Computed values

* CsPt5GaP2 [P4/mmm]: r²SCAN+rVV10 unit cell volume 170.5 Å³, number of formula units Z 1
* CaHPO4 [Cmc21]: DFT-r2SCAN unit cell volume 325.6 Å³, number of formula units Z 4, volume per atom 11.63 Å³
* Cd2SnPbPSb3 [P1]: DFT-PBEsol unit cell volume 259.3 Å³, number of formula units Z 1
* InAl4PAs4 [R3m]: OFR2 unit cell volume (hexagonal axes) 696.8 Å³, number of formula units Z 3, volume per atom 23.23 Å³
* B19 MoPt: MACE-MPA-0 (machine-learned potential) unit cell volume 60.82 Å³, number of formula units Z 2
* HgMoO4 [C2/c]: DFT-r2SCAN volume of the unit cell (24 atoms) 330.7 Å³
* Ni3Ga3Ge [R-3m]: DFT-r2SCAN unit-cell volume (hexagonal axes, Z = 6) 557.8 Å³
* Ag4InSn [F-43m]: DFT-r2SCAN unit-cell volume 484.8 Å³, number of atoms in the cell 24
* Rb3Sb2Br9 [P-3m1]: r²SCANh unit cell volume (Z = 1) 519.3 Å³
* CsYTe3O8 [R-3]: rVV10 conventional cell volume (hexagonal axes, 78 atoms) 1398 Å³
* Be2SeS [I-42d]: DFT-r2SCAN unit cell volume 253.0 Å³, number of formula units Z 4
* BaSr2CaSe4 [Cmmm]: DFT-HSE06 unit cell volume 495.6 Å³, number of formula units Z 2
* K5H4F [Immm]: r²SCAN+rVV10 cell volume 422.7 Å³, number of atoms in the cell 20
* CdB2TiO6 [R-3]: DFT-PBEsol unit cell volume (hexagonal axes) 302.0 Å³, number of formula units Z 3
* Ca2BiSbO6 [R-3]: mBEEF unit cell volume (hexagonal axes) 427.7 Å³, number of atoms in the cell 30, volume per atom 14.26 Å³
* NiTi3Sb2(PO4)6 [R3]: r²SCAN+U conventional cell volume (hexagonal axes) 1429 Å³, number of formula units Z 3
* Be2GeO4 [Pc]: DFT-r2SCAN unit cell volume (Z = 2) 130.6 Å³
* Ba4Se3Te [Pmmm]: DFT-PBEsol cell volume V 294.5 Å³, number of atoms in the cell 8
* Zn2Ga8Sn [Cmmm]: DFT-r2SCAN unit cell volume 443.3 Å³, number of atoms in the cell 22
* MnB2S4O16 [P21/c]: r²SCAN+U unit cell volume 563.5 Å³, number of atoms in the cell 46
* ZnGaTeI [P-3m1]: r²SCAN+rVV10 unit-cell volume 248.2 Å³, number of atoms in the cell 8, volume per atom 31.03 Å³
* marcasite iron disulfide: DFT-PBEsol cell volume V 77.90 Å³, number of formula units Z 2
* Pt3RhO5 [P2/m]: r²SCAN+rVV10 conventional cell volume 212.0 Å³, number of formula units Z 2, volume per atom 11.78 Å³
* PtNiSi [P63/mmc]: SevenNet-l3i5 (machine-learned potential) unit cell volume (Z = 2) 76.85 Å³, volume per atom 12.81 Å³
* orthorhombic barium metaniobate [C2221]: r²SCANh unit cell volume (72 atoms) 987.1 Å³
* TiCu2Al [P4/mmm]: r²SCAN+rVV10 cell volume V (4 atoms) 54.30 Å³
* barium zinc orthosilicate [Cc]: DFT-PBE cell volume (28 atoms) 430.9 Å³
* Ni3In2 [Fddd]: SevenNet-l3i5 (machine-learned potential) volume of the conventional unit cell 611.2 Å³, number of formula units Z 8
* Mn16SnGe [C2/m]: DFT-HSE06 unit cell volume 395.3 Å³, number of formula units Z 2, volume per atom 10.98 Å³
* Zn3CdSe4 [Cm]: PET-OMAD-S (machine-learned potential) unit cell volume 380.2 Å³, number of formula units Z 2, volume per atom 23.76 Å³
* Ge2TeS3 [C2]: DFT-PBE cell volume V 344.0 Å³, number of formula units Z 2
* Sr2PdAl [R3m]: optB86b-vdW conventional cell volume (hexagonal axes, 12 atoms) 399.7 Å³, volume per atom 33.31 Å³